{"formula": "zincblende boron monophosphide", "xc": "r2SCAN+D3(BJ)", "volume of the conventional unit cell (8 atoms) [Å³]": 92.37}
{"formula": "Zr2IrPtCu2Al2", "sg": "P-4m2", "xc": "r2SCAN", "volume of the conventional unit cell (8 atoms) [Å³]": 125.8, "volume per atom [Å³]": 15.72}
{"formula": "LiAlMo2N4", "sg": "P-3m1", "xc": "r2SCAN", "volume of the conventional unit cell [Å³]": 73.60, "number of formula units Z": 1}
{"formula": "Bi3LiO4Cl2", "sg": "Amm2", "xc": "r2SCAN", "volume of the conventional unit cell (20 atoms) [Å³]": 362.2, "volume per atom [Å³]": 18.11}